With OFR2, we obtain for Mo₃Co₂Ni [P6̄m2, No. 187] a cell volume (6 atoms) of 77.34 Å³.

With PBE, we obtain for CsRbW₄O₁₂ [F4̄3m, No. 216] a unit cell volume of 1134 Å³, a number of atoms in the cell of 72 and a volume per atom of 15.75 Å³.

With r2SCAN, we obtain for YAl₃C₃ [P6₃/mmc, No. 194] a unit cell volume (Z = 2) of 174.8 Å³.

Calculations on Sb₂O₃ [Fdd2, No. 43] with LDA yield a conventional cell volume of 864.5 Å³, a number of atoms in the cell of 40 and a volume per atom of 21.61 Å³.

Calculations on Pb₂Th₅O₁₂ [C2/m, No. 12] with r2SCAN yield a unit-cell volume (38 atoms) of 625.1 Å³.

Calculations on BaPb2P2O8 [R3m] with r2SCAN yield a conventional cell volume (hexagonal axes) of 550.7 Å³ and a number of atoms in the cell of 39.

Calculations on NiCu₄₇Ge₆ [Pm, No. 6] with PBEsol yield a conventional cell volume (Z = 1) of 634.0 Å³.

With r2SCAN, we obtain for Cd₂Zn₃InGa₄As₅S₅ [Pmm2, No. 25] a cell volume (20 atoms) of 455.2 Å³ and a volume per atom of 22.76 Å³.